Calculated properties

r2SCAN+rVV10 predicts that CeNiBi (space group No. 194) has a unit cell volume (Z = 2) of 142.7 Å³ and a volume per atom of 23.78 Å³.
DFT-r2SCAN gives LiAcPt2Si2 (space group P-3m1) a unit cell volume (6 atoms) of 112.0 Å³.
DFT-HSE06 predicts that LaIrSn3 (space group No. 107) has a unit cell volume of 250.0 Å³, a number of formula units Z of 2 and a volume per atom of 25.00 Å³.
r2SCAN+SOC gives Sc2ZrN3 (space group No. 164) a unit cell volume of 69.56 Å³ and a number of atoms in the cell of 6.
optB88-vdW gives Ge9SnSi2 (space group No. 8) a unit cell volume of 587.3 Å³ and a number of atoms in the cell of 24.
DFT-r2SCAN predicts that TlLu7Ge4O20 (space group No. 1) has a unit cell volume of 412.5 Å³, a number of atoms in the cell of 32 and a volume per atom of 12.89 Å³.
DFT-PBEsol predicts that germanium(IV) oxide (space group No. 14) has a unit cell volume (24 atoms) of 364.3 Å³.
DFT-r2SCAN predicts that LaAg2Zn3 (space group Cmcm) has a unit cell volume (Z = 4) of 471.4 Å³.